Simulation summary

monoclinic Al4BaSe7 (Pc); HSE; theoretical smallest direct gap 3.33 eV; theoretical energy gap including spin-orbit interaction 3.32 eV
triclinic MoHgCl6 (P-1); r2SCAN+U+rVV10; density-of-states mass of conduction electrons 14 m_0; effective density of states in the conduction band at 300 K 1.3e+21 cm^-3; separation between the lowest conduction band and the next one of the same spin 1.07 eV; hole mass 7.1 m_0; DOS effective mass m*_DOS (holes) 7.9 m_0; valence band effective density of states N_v at 300 K 5.5e+20 cm^-3
tetragonal RhRuZrSc (P4mm); r²SCAN; B_0 166 GPa
Ca2SnBiN (P4/mmm); r²SCAN; DOS at E_F with SOC 0.20 per eV per atom
monoclinic barium hexaselenohypodiphosphate (Ba2P2Se6) (P2_1/c), antimony incorporated on the selenium sublattice (Sb_Se), crystallographic site 4e, x/a = 0.33, y/b = 0.52, z/c = 0.26; r2SCAN+rVV10 with HSE06 band edges; (3+/2+) triple donor level above the valence band 0.31 eV; (3+/2+) triple donor level below the conduction band 2.82 eV; (2+/+) double donor level above the valence band 0.40 eV; (2+/+) double donor level below the conduction band 2.73 eV; (+/0) donor level above the valence band 1.00 eV; (+/0) donor level below the conduction band 2.13 eV
orthorhombic Dy2OS2 (Pnma), sulfur vacancy (V_S), Wyckoff 4c, x = 0.4, y = 0.25, z = 0.01; r2SCAN with HSE06 band edges (remark: further charges may be stable); emission linewidth at 300 K for hole capture by the +1 charge state 0.51 eV
orthorhombic AlMgSc3 (Cmcm); r²SCAN; elastic constant C11 135 GPa; elastic constant C12 55.3 GPa; elastic constant C13 6.2 GPa; elastic constant C22 76.0 GPa; elastic constant C23 55.5 GPa; elastic constant C33 135 GPa
Ba2IrZnO6 (Fm-3m), at 12 GPa; MS-B86bl (remark: not the ground state); net spin moment 0.30 μ_B/atom
HfTaSi (Pnma); r²SCAN (remark: doubtful: two programs disagree under PBEsol); extinction coefficient at 589 nm 2.845; extinction coefficient at 193 nm 2.009
Na2C2O4 (P21/c), at 300 K; r²SCAN; ρc_v 2.36 MJ/(m³ K)
Co(10-10) [P6_3/mmc] covered by BaNbO3(100) [Pm-3m]; r2SCAN+rVV10; work of separation per unit area 2.51 J m⁻²; shortest nearest-neighbour distance across the interface 1.99 Å; Φ(BaNbO3) − Φ(Co) -2.41 eV
hexagonal Ta7Cu3O19 (P6_3/m), (0001) facet, terminated by half a layer of O over O; r²SCAN; average surface stress (f_xx + f_yy)/2 (positive in tension) 2.5 N/m